First-principles data

| Crystal | Space group | Case | Theory | Result |
|---|---|---|---|---|
| anhydrite (anhydrous calcium sulfate) | - | (001) plane strained biaxially by -1.6% | HSE06@PBE | computed direct gap Eg,dir 8.811 eV |
| Sn4Ge7Si | P3m1 | neutral Va_Sn (site 2 of 4), 36-atom cell, chemical potentials of the pure elements | r2SCAN meta-GGA | formation enthalpy 2.4 eV |
| CsGaSe2 | C2/c | - | GGA-PBE | crystal density 4.07 g/cm3; energy above the convex hull of competing phases -61 meV/atom; cohesive energy (E_coh) 3.14 eV per atom |
| AcRu2As2 | I4/mmm | - | r2SCAN meta-GGA | crystal density 9.52 g/cm3; energy above the convex hull of competing phases 12 meV/atom; cohesive energy (E_coh) 5.21 eV per atom; N(EF) 0.61 per eV per atom |